Computed values

Crystal & Space group & Functional & Result \\
\hline
HgGaAlGeAs4 & P-421m & r2SCAN & cell volume V (Z = 2) 383.5 Å³ \\
Bi1 Ta1 Ti2 & P4/mmm & LDA & cell volume V 71.20 Å³; number of formula units Z 1 \\
Ni2 P1 Te2 & P6_3/mmc & r2SCAN+rVV10 & cell volume V 194.6 Å³; number of atoms in the cell 10 \\
In1 Se3 Sn1 & P-31m & rVV10 & cell volume V (Z = 2) 288.7 Å³ \\
Gd1 O6 Sc3 & P6_3/m & r2SCAN & cell volume V (20 atoms) 260.8 Å³ \\
Ca3 Ga2 N8 Zn6 & P3m1 & r2SCAN & cell volume V (Z = 1) 230.7 Å³ \\
Ca1 In2 Sb1 & P4/mmm & r2SCAN & cell volume V 108.6 Å³; number of formula units Z 1; volume per atom 27.14 Å³ \\
Cr1 In2 N3 & C2/m & HSE06 & cell volume V (12 atoms) 137.0 Å³; volume per atom 11.42 Å³ \\
Ca1 In2 Se4 & I-4 & PBEsol & cell volume V 390.1 Å³; number of formula units Z 2; volume per atom 27.86 Å³ \\
Au4 Ge1 Si3 Y4 & Cm & r2SCAN & cell volume V 496.6 Å³; number of atoms in the cell 24 \\
La1 Rh1 Si1 & P2_13 & r2SCAN & cell volume V (Z = 4) 261.1 Å³ \\
Ge1 O4 Si1 & Cmmm & LDA & cell volume V 101.0 Å³; number of formula units Z 2 \\
F2 H4 K3 Rb3 & C2 & r2SCAN+D3(BJ)-ATM+SOC & cell volume V 543.2 Å³; number of formula units Z 2 \\
Ti3Fe2Zn & P4/mmm & r2SCAN & cell volume V (6 atoms) 81.01 Å³ \\
rock-salt NaBr & Fm-3m & MACE-MPA-0 (machine-learned potential) & cell volume V 220.7 Å³; number of atoms in the cell 8 \\
bcc Co & - & r2SCAN & cell volume V 21.98 Å³; number of atoms in the cell 2 \\